- Cu₂MgSiS₄ in I4̄2m: r2SCAN+rVV10 cell volume 294.2 Å³, number of atoms in the cell 16
- Ca₂CN₂Cl₂ in C2/m: PET-OMAD-S (machine-learned potential) volume of the unit cell (Z = 2) 249.0 Å³
- TiPtCu in P6̄m2: PBEsol unit cell volume (Z = 1) 42.49 Å³
- NbW₃Se₈ in P6̄m2: LDA unit-cell volume (Z = 1) 237.9 Å³
- DyPd₂Ga in Fm3̄m: r2SCAN unit-cell volume (16 atoms) 283.2 Å³
- In₃Se₂S₂ in R3̄m: r2SCAN unit-cell volume (hexagonal axes) 514.9 Å³, number of formula units Z 3
- GdCuO₂ in R3̄m: r2SCAN+U cell volume (hexagonal axes, 12 atoms) 192.6 Å³
- La₂Ni₂SiAs in P6̄m2: r2SCAN unit cell volume (6 atoms) 123.7 Å³
- Si₃C₂ in I4̄m2: PBEsol cell volume 231.2 Å³, number of formula units Z 4
- RbLiPb₂Cl₆ in R3: r2SCAN+rVV10 volume of the unit cell (hexagonal axes, 30 atoms) 889.5 Å³
- AgPb in Pm3̄m: PBEsol cell volume V 45.76 Å³, number of formula units Z 1
- KNaZrCl₆ in I4̄: LDA cell volume V (18 atoms) 430.4 Å³